Within DFT (r2SCAN), tetragonal CoGeMg [P4/nmm, tetragonal] (remark: With all its spins parallel, the crystal lies 0.62 meV per spin above this order in r2SCAN, which is far less than in the model. So its spins don't follow the model, and none of these values can be relied on) is found to have an avg. spin mag. moment per Co integration sphere of 0.41 μ_B.

hexagonal Ga2MnZr6 [P-62m, hexagonal] was studied in DFT (r2SCAN), where its avg. spin mag. moment per Mn integration sphere equals 2.42 μ_B.